First-principles data

FePd7 (I4/mmm) / GGA-PBEsol / volume of the unit cell (16 atoms) 228.5 Å³ / volume per atom 14.28 Å³
InAg2Sn4 (C2/m) / r²SCAN / volume of the unit cell (Z = 2) 352.8 Å³
scandium sesquisulfide (R-3c) / r²SCAN / volume of the unit cell (hexagonal axes, Z = 6) 635.4 Å³
Be2Cd2SeTe3 (Amm2) / HSE / volume of the unit cell (16 atoms) 429.0 Å³
NaCl-type yttrium monosulfide / GGA-PBEsol / volume of the unit cell (8 atoms) 162.7 Å³ / volume per atom 20.34 Å³
La8P2Te4SeS (C2/m) / GGA-PBEsol / volume of the unit cell 937.8 Å³ / number of formula units Z 2
Mg3ZnO4 (Pm-3m) / PBEsol+D3 / volume of the unit cell 74.32 Å³ / number of atoms in the cell 8
TiGeO4 (Cmmm) / rigid-ion Morse (force field) / volume of the unit cell (12 atoms) 119.1 Å³
Cs7AuSn8I8O48 (C2) / r²SCAN / volume of the unit cell 2628 Å³ / number of atoms in the cell 144
B5N2P2As (I-4m2) / GGA-PBEsol / volume of the unit cell 190.7 Å³ / number of formula units Z 2
Zn4Sn3MoP16O48 (P1) / r²SCAN / volume of the unit cell (72 atoms) 1004 Å³
CsLaBr4 (R-3m) / HSEsol / volume of the unit cell (hexagonal axes, 18 atoms) 684.5 Å³ / volume per atom 38.03 Å³
Mg3Cu2ZnSi2 (P3m1) / HSE / volume of the unit cell 133.5 Å³ / number of formula units Z 1 / volume per atom 16.68 Å³
Sr3Pt7Al2 (R-3m) / r²SCAN / volume of the unit cell (hexagonal axes, 36 atoms) 691.9 Å³
Mg15NiO16 (R-3m) / r²SCAN+U / volume of the unit cell (hexagonal axes) 890.9 Å³ / number of atoms in the cell 96 / volume per atom 9.280 Å³
GeSi9 (R3m) / GGA-PBEsol / volume of the unit cell (hexagonal axes) 608.5 Å³ / number of formula units Z 3
CdMg4S5 (R3m) / BLYP / volume of the unit cell (hexagonal axes) 749.2 Å³ / number of formula units Z 3
Y2Au3InAl4 (P-4m2) / r²SCAN / volume of the unit cell (Z = 1) 199.9 Å³ / volume per atom 19.99 Å³
MgGa2HfO6 (R3) / MACE-MPA-0 (machine-learned potential) / volume of the unit cell (hexagonal axes, Z = 3) 325.3 Å³
IrPd3In4 (P4/mmm) / GGA-PBEsol / volume of the unit cell (Z = 1) 135.6 Å³
Y5TaWO12 (P-1) / r²SCAN / volume of the unit cell (Z = 2) 506.9 Å³
IrNiSi2 (Pmn21) / GGA-PBEsol / volume of the unit cell 104.9 Å³ / number of atoms in the cell 8 / volume per atom 13.12 Å³
NaV2O4 (C2/c) / r²SCAN+U / volume of the unit cell (Z = 4) 330.4 Å³ / volume per atom 11.80 Å³
La4ScZn5 (P4/mmm) / r²SCAN / volume of the unit cell (10 atoms) 246.9 Å³